Q: What does r2SCAN give for V5WRh2 (Amm2)?
A: The abs(m_spin) on W (SOC) is 0.19 μB and the total spin moment (SOC included) is 1.04 μB per formula unit.

Task: estimate the r2SCAN result for Rh4PdPt4 (I4/mmm).
Answer: abs(m_spin) on Rh (SOC) 0.95 μB, abs(m_spin) on Pd (SOC) 0.41 μB, abs(m_spin) on Pt (SOC) 0.35 μB and total spin moment (SOC included) 5.41 μB per formula unit

Task: estimate the r2SCAN+rVV10 result for KAuUSe3 (Cmcm).
Answer: abs(m_spin) on U (SOC) 1.89 μB and total spin moment (SOC included) 1.91 μB per formula unit

Task: estimate the r2SCAN+rVV10 result for KPuCl6 (C2/m).
Answer: abs(m_spin) on Pu (SOC) 2.95 μB

Q: What does r2SCAN give for HfZrCo (Fddd)?
A: The abs(m_spin) on Co (SOC) is 0.67 μB.

Task: estimate the r2SCAN result for Co3Pt (Imm2).
Answer: abs(m_spin) on Co (SOC) 2.02 μB, abs(m_spin) on Pt (SOC) 0.42 μB and total spin moment (SOC included) 6.03 μB per formula unit

Task: estimate the r2SCAN result for KAg2IrF8 (P2/m).
Answer: abs(m_spin) on Ag (SOC) 0.26 μB

Q: What does r2SCAN give for Bi2CrS4 (C2/m)?
A: The abs(m_spin) on Cr (SOC) is 3.31 μB and the total spin moment (SOC included) is 3.89 μB per formula unit.

Task: estimate the r2SCAN+rVV10 result for CsCmTe2 (R-3m).
Answer: size of the spin moment μS per curium atom with spin-orbit interaction included 6.69 μB

Q: What does r2SCAN give for MgHfCoNi (F-43m)?
A: The abs(m_spin) on Co (SOC) is 1.39 μB and the abs(m_spin) on Ni (SOC) is 0.24 μB.

Task: estimate the r2SCAN+U+rVV10 result for TlFeBr3 (Pnma).
Answer: abs(m_spin) on Fe (SOC) 3.60 μB

Task: estimate the r2SCAN+U result for Ba4NpPu3O12 (R-3).
Answer: abs(m_spin) on Np (SOC) 2.45 μB, abs(m_spin) on Pu (SOC) 3.38 μB and total spin moment (SOC included) 8.64 μB per formula unit

Q: What does r2SCAN+rVV10 give for ReH2Cl6 (C2/c)?
A: The abs(m_spin) on Re (SOC) is 1.59 μB.

Task: estimate the r2SCAN+rVV10 result for MnThTe3 (Cmcm).
Answer: abs(m_spin) on Mn (SOC) 4.35 μB

Q: What does r2SCAN+rVV10 give for Pu2SbTe (P4/mmm)?
A: The abs(m_spin) on Sb (SOC) is 0.14 μB and the total spin moment (SOC included) is 10.63 μB per formula unit.

Q: What does r2SCAN give for Li3CeBi2 (P-3m1)?
A: The abs(m_spin) on Ce (SOC) is 1.08 μB.

Task: estimate the r2SCAN result for Na4Pu3AsS8 (R-3m).
Answer: abs(m_spin) on Pu (SOC) 4.54 μB and total spin moment (SOC included) 14.55 μB per formula unit

Task: estimate the r2SCAN+rVV10 result for Nb3I7Cl (P3m1).
Answer: abs(m_spin) on Nb (SOC) 0.17 μB

Q: What does r2SCAN give for Ti4TaCo5 (P4/mmm)?
A: The abs(m_spin) on Ti (SOC) is 0.25 μB, the abs(m_spin) on Ta (SOC) is 0.18 μB and the total spin moment (SOC included) is 5.53 μB per formula unit.

Q: What does r2SCAN give for TaV5Ga6 (P2/m)?
A: The abs(m_spin) on Ta (SOC) is 0.46 μB.

Task: estimate the r2SCAN+U result for NiAuO2 (R-3m).
Answer: abs(m_spin) on Ni (SOC) 1.43 μB and total spin moment (SOC included) 1.27 μB per formula unit

Task: estimate the r2SCAN+U+rVV10 result for CsWH2Cl8 (P-1).
Answer: abs(m_spin) on W (SOC) 0.60 μB

Task: estimate the r2SCAN result for ThCo2SiC (Cmcm).
Answer: abs(m_spin) on Co (SOC) 0.72 μB

Q: What does r2SCAN give for YbReO3 (Pnma)?
A: The abs(m_spin) on Re (SOC) is 1.05 μB.